Calculated properties

formula; space group; system; method; remark; result
C16H15NO2S; P-1; -; r2SCAN+rVV10; -; hole effective mass along a 4.3 m0
Ag3SnP7; P2_1/m; temp. 600 K; r2SCAN; -; "intragrain lattice thermal conductivity along a for a grain size of 100 nm 0.98 W/m·K; lattice thermal conductivity along the b axis within a single 100 nm grain 1.0 W/m·K; phonon thermal conductivity in the c direction inside one 100 nm grain 0.97 W/m·K"
AgF2; Cmce; -; r2SCAN+rVV10; -; site-averaged Ag spin moment (incl. induced contributions) 0.80 μB
ordered ScSe0.8S0.2; R-3m; -; r2SCAN; -; cell volume per atom 20 Å³ per atom
CuUCl6; Cm; -; r2SCAN+rVV10 shifted to the HSE06 gap; -; "refractive index extrapolated to infinite wavelength 2.07; high-frequency dielectric constant 4.27; optical constant n at 589 nm 2.29; Δn(λ → ∞) 0.258; birefringence at 589 nm 0.548; direct-transition absorption onset at α = 1 × 10⁴ cm⁻¹ 2.57 eV"
K5GaSn2; P21/m; -; r2SCAN shifted to the HSE06 gap; -; "refractive index extrapolated to infinite wavelength 3.28; high-frequency dielectric constant 10.8; Δn(λ → ∞) 1.413; birefringence at 589 nm 1.054; direct-transition absorption onset at α = 1 × 10⁴ cm⁻¹ 0.79 eV"
C17H22N2O2; P1; -; r2SCAN + spin-orbit coupling; -; "VB spin splitting 0.00 meV; spin-splitting energy ΔE (CB) 0.00 meV"
RuRhPt2; P4/mmm; -; BEEF-vdW; -; "C13 189.5 GPa; C33 352.1 GPa; C44 150.7 GPa; Poisson's ratio (Voigt–Reuss–Hill average) 0.292; longitudinal wave speed cL in a polycrystal 4.922 km/s; polycrystalline shear wave velocity 2.669 km/s"
AgPtAsS2; Cmc2_1; -; r2SCAN shifted to the HSE06 gap; -; "calculated blueshift of the absorption onset from the bandgap 0.43 eV; direct-transition absorption onset at α = 10 × 10⁴ cm⁻¹ 1.51 eV; direct-transition absorption coefficient α(589 nm) 34 per μm; ideal PCE at 0.5 μm absorber thickness (direct transitions only) 16.5 %"
GaAs(001)/Ti3SiC2 interface; -; -; r2SCAN with HSE06 band edges; "this method failed a lab check: a barrier's change between two contacts on one III–V crystal; this method failed a lab check: a barrier's change between two nitrides or other such compounds on Si or Ge"; "n-type SBH 0.38 eV; p-type SBH 0.84 eV"
D024 TiPd3; P6_3/mmc; substitutional Re impurity at the Ti site (site 2 of 2), 1/12 substitution; r2SCAN; -; degree of spin polarisation around EF 30.67 %
NaLi3Si6; Pnma; -; r2SCAN; -; bulk elastic modulus 54 GPa
C12H24Br2CaN6O7; C2; -; r2SCAN+rVV10; -; "electron occupation of the 2p subshell per carbon atom 2.6; VBM-referenced center of mass of the occupied C 2p partial DOS -5.35 eV; electron occupation of the 2p subshell per oxygen atom 4.9; VBM-referenced center of mass of the occupied O 2p partial DOS -3.69 eV; electron occupation of the 2p subshell per nitrogen atom 3.7; VBM-referenced center of mass of the occupied N 2p partial DOS -5.87 eV"
La4Ir2Sn; Cmcm; -; r2SCAN; -; "Drude plasma frequency 1.89 eV; root-mean-square Fermi velocity 2.25 ×10⁵ m/s; electrical resistivity times electron MFP 36.2 ×10⁻¹⁶ Ω m²; smallest principal plasma frequency 1.59 eV; plasma frequency along the direction where it is highest 2.21 eV; product of resistivity and electron mean free path along the most favourable axis 27.4 ×10⁻¹⁶ Ω m²"
Cu3(SeO3)2Br2; C2/m; -; r2SCAN+rVV10; -; "mean force-constant self-term for Cu 197 N/m; mean force-constant self-term for Se 462 N/m; mean force-constant self-term for Br 58 N/m; mean force-constant self-term for O 245 N/m"
Ag2ZnSiO4; Pc; uniaxially strained by -1% along [001]; HSE12; -; calculated E_gap 2.7 eV